Compound  Space group  System  Theory  Remark  Result
orthorhombic OsAs₂(010)/tetragonal CuInSe₂(103) junction  -  -  r2SCAN+rVV10  -  work of separation 0.954 J/m²; shortest distance across 2.34 Å; interface dipole -0.0645 eV
LiFe₂SiP  I4mm, #107  -  r²SCAN  without LO-TO splitting  top optical phonon 456 cm-1
GeSi₂H  P3̄m1, #164  -  r2SCAN+rVV10  -  hole mass (in the ab plane) 0.29 m_e; hole mass (along c) 40 m_e
fresnoite-type K₂V₃O₈  -  -  r2SCAN+U and HSE06  -  largest longitudinal e 0.63 C/m²; size of hydrostatic d 11.7 pC/N; largest longitudinal g 322 mV m/N; largest thickness coupling k2 10.7 %
Sc5MnIr6  Immm  -  r²SCAN  -  nearest neighbours (Sc–Ir) 2.71 Å; nearest neighbours (Mn–Ir) 2.75 Å
Li₈ReO₆  R3̄, #148  -  r2SCAN shifted to the HSE06 gap  -  refractive index at long wavelengths 1.83; electronic permittivity 3.36; refractive index at 589 nm 1.87; birefringence at long wavelengths 0.032; birefringence at 589 nm 0.038; Abbe number 30
LaMgAuGe₂  I4̄m2, #119  -  r²SCAN  -  reflectance (450 nm) 50 %; reflectance (550 nm) 50 %; reflectance (633 nm) 48 %; reflectance (650 nm) 48 %
Ta₂CN(110) surface  Cmc2₁, #36  d_slab = 8.2 Å  HSE  doubtful: it includes the strain energy of another functional's geometry  surface energy 2.89 J/m2